First-principles data

Q: What does Boltzmann transport at a constant relaxation time (r²SCAN's bands fitted to HSE06's, with spin-orbit coupling) give for orthorhombic ruthenium disulphide (RuS2) in Pnnm (temperature: 600, bands: hse06, doping: 21)?
A: The thermopower at 600 K for hole doping of 10²¹ cm⁻³ within the constant scattering time approximation is 176 μV K⁻¹, the conductivity effective mass m*c at 600 K for a hole concentration of 10²¹ cm⁻³ is 1.04 m0, the hole complexity factor at 600 K and p = 10²¹ cm⁻³ is 7.1, the maximum p-type power factor at 600 K (τ = 10 fs) is 83.3 μW/(cm K²), the (S²σ)_max for hole doping along the highest-PF axis (CRTA, τ = 10 fs, T = 600 K) is 124.6 μW/(cm K²) and the p-type power factor anisotropy at 600 K (best-axis peak over worst-axis value at the same doping) is 2.1.